{"formula": "BaMn(PO4)2", "sg": "P-3", "xc": "r2SCAN+U", "B/G": 1.28, "speed of longitudinal sound waves [km/s]": 5.60, "transverse wave speed c_T [km/s]": 3.47, "Debye sound velocity v_D [km/s]": 3.82, "Debye temp. [K]": 488, "κ_L,min [W m⁻¹ K⁻¹]": 1.3}
{"formula": "Ca5As4P4", "sg": "C2/m, #12", "xc": "DFT (r2SCAN)", "B/G": 1.37, "speed of longitudinal sound waves [km/s]": 5.51, "transverse wave speed c_T [km/s]": 3.35, "Debye sound velocity v_D [km/s]": 3.70, "Debye temp. [K]": 383, "κ_L,min [W m⁻¹ K⁻¹]": 0.82}
{"formula": "Li3Ni2SbO6", "sg": "C2/m", "xc": "r2SCAN+U", "B/G": 1.72, "speed of longitudinal sound waves [km/s]": 6.42, "transverse wave speed c_T [km/s]": 3.68, "Debye sound velocity v_D [km/s]": 4.08, "Debye temp. [K]": 577, "κ_L,min [W m⁻¹ K⁻¹]": 1.7}
{"formula": "Cu2NbAl", "sg": "P4/mmm, #123", "xc": "DFT (r2SCAN)", "remark": "metallic, and in good metals electrons carry most of the heat", "B/G": 2.66, "speed of longitudinal sound waves [km/s]": 5.70, "transverse wave speed c_T [km/s]": 2.85, "Debye sound velocity v_D [km/s]": 3.20, "Debye temp. [K]": 397, "κ_L,min [W m⁻¹ K⁻¹]": 1.1}
{"formula": "Bi2SnSe4", "sg": "Cmcm, #63", "xc": "r2SCAN+rVV10", "B/G": 4.16, "speed of longitudinal sound waves [km/s]": 2.85, "transverse wave speed c_T [km/s]": 1.21, "Debye sound velocity v_D [km/s]": 1.37, "Debye temp. [K]": 134, "κ_L,min [W m⁻¹ K⁻¹]": 0.31}
{"formula": "SrAu2ZnAl", "sg": "I-4m2, #119", "xc": "DFT (r2SCAN)", "remark": "metallic, and in good metals electrons carry most of the heat", "B/G": 3.99, "speed of longitudinal sound waves [km/s]": 3.35, "transverse wave speed c_T [km/s]": 1.45, "Debye sound velocity v_D [km/s]": 1.64, "Debye temp. [K]": 176, "κ_L,min [W m⁻¹ K⁻¹]": 0.45}
{"formula": "C16H8Cl2N6NiO4", "sg": "P-1, #2", "xc": "r2SCAN+rVV10", "B/G": 2.12, "speed of longitudinal sound waves [km/s]": 4.91, "transverse wave speed c_T [km/s]": 2.64, "Debye sound velocity v_D [km/s]": 2.95, "Debye temp. [K]": 407, "κ_L,min [W m⁻¹ K⁻¹]": 1.2}
{"formula": "ZrGaAl6", "sg": "Cmmm, #65", "xc": "DFT (r2SCAN)", "remark": "metallic, and in good metals electrons carry most of the heat", "B/G": 1.86, "speed of longitudinal sound waves [km/s]": 6.33, "transverse wave speed c_T [km/s]": 3.55, "Debye sound velocity v_D [km/s]": 3.95, "Debye temp. [K]": 457, "κ_L,min [W m⁻¹ K⁻¹]": 1.1}
{"formula": "SrCaPtAg", "sg": "Amm2, #38", "xc": "DFT (r2SCAN)", "remark": "metallic, and in good metals electrons carry most of the heat", "B/G": 2.19, "speed of longitudinal sound waves [km/s]": 3.38, "transverse wave speed c_T [km/s]": 1.80, "Debye sound velocity v_D [km/s]": 2.01, "Debye temp. [K]": 201, "κ_L,min [W m⁻¹ K⁻¹]": 0.44}
{"formula": "MgGaSn", "sg": "I4mm", "xc": "DFT (r2SCAN)", "remark": "metallic, and in good metals electrons carry most of the heat", "B/G": 6.63, "speed of longitudinal sound waves [km/s]": 3.37, "transverse wave speed c_T [km/s]": 1.20, "Debye sound velocity v_D [km/s]": 1.36, "Debye temp. [K]": 145, "κ_L,min [W m⁻¹ K⁻¹]": 0.41}
{"formula": "AlCrWO6", "sg": "P-31c, #163", "xc": "r2SCAN+U", "B/G": 1.68, "speed of longitudinal sound waves [km/s]": 7.56, "transverse wave speed c_T [km/s]": 4.36, "Debye sound velocity v_D [km/s]": 4.84, "Debye temp. [K]": 670, "κ_L,min [W m⁻¹ K⁻¹]": 2.0}
{"formula": "Ba2Cu2Cd2S5", "sg": "C2/m, #12", "xc": "DFT (r2SCAN)", "B/G": 2.11, "speed of longitudinal sound waves [km/s]": 3.97, "transverse wave speed c_T [km/s]": 2.14, "Debye sound velocity v_D [km/s]": 2.39, "Debye temp. [K]": 249, "κ_L,min [W m⁻¹ K⁻¹]": 0.56}